Computed values

crystal & space group & case & functional & remark & result & experiment \\
\hline
tin mercury zinc sulfide Sn$_2$Hg$_2$ZnS$_5$ & R3m & - & DFT-PBEsol & - & lowest q = 0 optical phonon frequency ν$_{opt}$ (minus sign if imaginary) -29.47 cm^-1 & - \\
LaReSi2 & Cmcm & on the lattice of LaMnSi2 & DFT-r2SCAN & - & lowest q = 0 optical phonon frequency ν$_{opt}$ (minus sign if imaginary) 75.28 cm^-1 & - \\
Al2 As3 B3 Sb2 & Imm2 & under 16 GPa & DFT-PBEsol & - & lowest q = 0 optical phonon frequency ν$_{opt}$ (minus sign if imaginary) 13.77 cm^-1 & - \\
Mo3Co2Ni & P-6m2 & - & DFT-HSE06 & doubtful & lowest q = 0 optical phonon frequency ν$_{opt}$ (minus sign if imaginary) 17.01 cm^-1 & - \\
L12 MnNi$_3$ & - & +1% strain applied along the [110] axis & DFT-r2SCAN & - & lowest q = 0 optical phonon frequency ν$_{opt}$ (minus sign if imaginary) 210.7 cm^-1 & - \\
WVC2 & Pmm2 & - & DFT-r2SCAN & - & lowest q = 0 optical phonon frequency ν$_{opt}$ (minus sign if imaginary) 206.7 cm^-1 & - \\
intermetallic LaYPdZn & F-43m & - & PET-MAD-S 1.6 (machine-learned potential) & - & lowest q = 0 optical phonon frequency ν$_{opt}$ (minus sign if imaginary) 54.63 cm^-1 & - \\
Ba1 N1 Nb1 O2 & P4mm & - & DFT-PBEsol & - & lowest q = 0 optical phonon frequency ν$_{opt}$ (minus sign if imaginary) 133.4 cm^-1; Tr(κ$_L$)/3 at room temperature 8.506 W/(m·K); phonon thermal conductivity κ$_{ph}$ in the plane normal to c at room temperature 9.773 W/(m·K); lattice contribution to the c-axis thermal conductivity at room temperature 5.972 W/(m·K); mean phonon thermal conductivity κ$_{ph}$ at room temperature, excluding phonon-isotope scattering 8.534 W/(m·K) & - \\
TiTeHI & R3m & on the lattice of TiSeHI & PET-OMat-S+D3(BJ) (machine-learned potential) & - & lowest q = 0 optical phonon frequency ν$_{opt}$ (minus sign if imaginary) 102.7 cm^-1 & - \\
ordered Mg$_{1.75}$Zn$_{0.25}$Sn & P-43m & - & SevenNet-0 (machine-learned potential) & - & lowest q = 0 optical phonon frequency ν$_{opt}$ (minus sign if imaginary) 44.88 cm^-1 & - \\
titanium tantalum germanide Ti$_3$TaGe$_2$ & P-3m1 & - & DFT-HSE06 & - & lowest q = 0 optical phonon frequency ν$_{opt}$ (minus sign if imaginary) 132.3 cm^-1 & - \\
Cd3HgSe2Te2 & P3m1 & - & rev-vdW-DF2 & - & lowest q = 0 optical phonon frequency ν$_{opt}$ (minus sign if imaginary) 14.18 cm^-1 & - \\
Ga2AlB2N5 & Imm2 & - & rVV10 & - & lowest q = 0 optical phonon frequency ν$_{opt}$ (minus sign if imaginary) 151.8 cm^-1 & - \\
hafnium oxide HfO$_2$ & Pca2$_1$ & - & DFT-r2SCAN & - & lowest q = 0 optical phonon frequency ν$_{opt}$ (minus sign if imaginary) 124.5 cm^-1; Tr(κ$_L$)/3 at room temperature 11.47 W/(m·K); mean phonon thermal conductivity κ$_{ph}$ at room temperature, excluding phonon-isotope scattering 11.50 W/(m·K) & HfO2 (monoclinic, P21/c): thermal conductivity = 1.67 W/(m K) (311 K) \\
Heusler NbRu$_2$Al & - & (001) biaxial strain, ε = +1.5% & rev-vdW-DF2 & - & lowest q = 0 optical phonon frequency ν$_{opt}$ (minus sign if imaginary) 189.3 cm^-1 & - \\
intermetallic NiCu$_3$In$_2$ & P-3m1 & (10-10) biaxial strain, ε = -1.2% & MACE-MPA-0 (machine-learned potential) & - & lowest q = 0 optical phonon frequency ν$_{opt}$ (minus sign if imaginary) 69.00 cm^-1 & - \\
intermetallic TiMo$_3$ & Fm-3m & - & DFT-r2SCAN & - & lowest q = 0 optical phonon frequency ν$_{opt}$ (minus sign if imaginary) 205.3 cm^-1 & - \\
Ca1 S1 Se1 Zn1 & P-4m2 & - & DFT-r2SCAN & - & lowest q = 0 optical phonon frequency ν$_{opt}$ (minus sign if imaginary) 10.04 cm^-1; mean electronic dielectric constant ε$_∞$ 4.730; directionally averaged long-wavelength refractive index 2.175; birefringence (n$_e$ − n$_o$) -0.033 & - \\
NbCo4Al5 & P4/mmm & - & BEEF-vdW & - & lowest q = 0 optical phonon frequency ν$_{opt}$ (minus sign if imaginary) 95.33 cm^-1 & - \\
intermetallic Ta$_2$TiCo$_9$ & P-3m1 & (0001) biaxial strain, ε = +1.5% & PET-MAD-S 1.6 (machine-learned potential) & - & lowest q = 0 optical phonon frequency ν$_{opt}$ (minus sign if imaginary) 105.9 cm^-1 & - \\
Si2N2O & Cmc21 & +1.12% shear strain between [001] and [100] & DFT-r2SCAN & - & lowest q = 0 optical phonon frequency ν$_{opt}$ (minus sign if imaginary) 184.9 cm^-1; mean electronic dielectric constant ε$_∞$ 3.194; directionally averaged long-wavelength refractive index 1.787 & unstrained Si2N2O (sinoite, Cmc21): refractive index = 1.74 (at 589 nm, least principal value) \\
intermetallic HfTaIn$_4$ & P4/mmm & +2% biaxial strain parallel to (001), zero out-of-plane strain & MACE-MPA-0 (machine-learned potential) & - & lowest q = 0 optical phonon frequency ν$_{opt}$ (minus sign if imaginary) 51.41 cm^-1 & - \\
manganese indium gallium carbide Mn$_6$InGaC$_2$ & Fm-3m & - & DFT-r2SCAN & - & lowest q = 0 optical phonon frequency ν$_{opt}$ (minus sign if imaginary) 104.7 cm^-1 & - \\
ordered AlP$_{0.4}$Sb$_{0.6}$ & Imm2 & - & MACE-MPA-0 (machine-learned potential) & - & lowest q = 0 optical phonon frequency ν$_{opt}$ (minus sign if imaginary) 57.71 cm^-1 & - \\
Cd4 Ge3 Si1 Sr4 & I4mm & in the unit cell of Ca$_4$Cd$_4$SiGe$_3$ & DFT-r2SCAN & - & lowest q = 0 optical phonon frequency ν$_{opt}$ (minus sign if imaginary) 71.37 cm^-1 & - \\
indium gallium aluminum nitride InGa$_3$Al$_2$N$_6$ & C222 & - & DFT-PBEsol & - & lowest q = 0 optical phonon frequency ν$_{opt}$ (minus sign if imaginary) 144.6 cm^-1; mean electronic dielectric constant ε$_∞$ 5.801; Tr(κ$_L$)/3 at room temperature 62.85 W/(m·K); mean phonon thermal conductivity κ$_{ph}$ at room temperature, excluding phonon-isotope scattering 64.92 W/(m·K); directionally averaged long-wavelength refractive index 2.409 & - \\
Al1 As1 Ga3 N3 & P3m1 & +2.4% shear deformation between [1-100] and [11-20] & DFT-PBEsol & - & lowest q = 0 optical phonon frequency ν$_{opt}$ (minus sign if imaginary) 48.80 cm^-1 & - \\
Ag1 Ba2 Br1 O2 & R-3m & - & DFT-PBEsol & - & lowest q = 0 optical phonon frequency ν$_{opt}$ (minus sign if imaginary) 42.86 cm^-1; Tr(κ$_L$)/3 at room temperature 3.182 W/(m·K); phonon thermal conductivity κ$_{ph}$ in the plane normal to c at room temperature 3.244 W/(m·K); lattice contribution to the c-axis thermal conductivity at room temperature 3.058 W/(m·K); mean phonon thermal conductivity κ$_{ph}$ at room temperature, excluding phonon-isotope scattering 3.199 W/(m·K) & - \\
intermetallic Mn$_2$RhIn & F-43m & - & DFT-HSE06 & not the ground state & lowest q = 0 optical phonon frequency ν$_{opt}$ (minus sign if imaginary) 131.6 cm^-1 & - \\
hafnium platinum gallium antimonide Hf$_2$Pt$_2$GaSb & I-42d & - & PET-OMAD-S (machine-learned potential) & - & lowest q = 0 optical phonon frequency ν$_{opt}$ (minus sign if imaginary) 94.93 cm^-1; Tr(κ$_L$)/3 at room temperature 11.98 W/(m·K); phonon thermal conductivity κ$_{ph}$ in the plane normal to c at room temperature 12.40 W/(m·K); lattice contribution to the c-axis thermal conductivity at room temperature 11.14 W/(m·K); mean phonon thermal conductivity κ$_{ph}$ at room temperature, excluding phonon-isotope scattering 12.07 W/(m·K) & - \\
HfAuZn2 & F-43m & - & DFT-HSE06 & - & lowest q = 0 optical phonon frequency ν$_{opt}$ (minus sign if imaginary) 111.4 cm^-1 & - \\
intermetallic Pd$_4$Ni & I4/mmm & uniaxial [110] strain of +2%, laterally clamped & MACE-MPA-0 (machine-learned potential) & - & lowest q = 0 optical phonon frequency ν$_{opt}$ (minus sign if imaginary) 80.76 cm^-1 & - \\